## tetragonal BaNd$_{2}$ZnO$_{5}$ [I4/mcm], T/K = 600
r2SCAN results
phonon frequency below which 50% of the heat is carried for a grain size of 100 nm: 64 cm^-1
phonon frequency below which 90% of the heat is carried for a grain size of 100 nm: 256 cm^-1

## CoOs(NH3)6(SCN)6 [P-1]
r2SCAN+rVV10 results
elastic stiffness constant C$_{45}$: 0.7 GPa
elastic stiffness constant C$_{46}$: 2.5 GPa
elastic stiffness constant C$_{56}$: 1.3 GPa

## monoclinic AgO (111) surface, outermost layer O, subsurface 2 Ag, from the bulk band edges
r2SCAN results
surface ionization potential: 5.95 eV

## Pm-3m YZn(110) on F-43m AlSb(110)
r2SCAN+rVV10 results
shortest distance across the interface: 2.60 angstrom
dipole potential step across the interface: -0.62 eV